Crystal; Symmetry; Functional; Result
HfCoAs2; P4/nmm; DFT (r2SCAN); "ħω_p (intraband, unscreened) 4.98 eV; smallest principal Drude plasma energy ħω_p 3.53 eV; first (lowest) plasmon energy 20.31 eV; −Re(ε)/Im(ε) at a wavelength of 633 nm 0.18; solar absorptance of an opaque sample 38 %; visible transmittance T_vis at a film thickness of 10 nm 22 %"
cubic YbPd (110) grown on tetragonal NbP (001); -; r2SCAN+rVV10; closest atomic contact across the interface 2.64 Å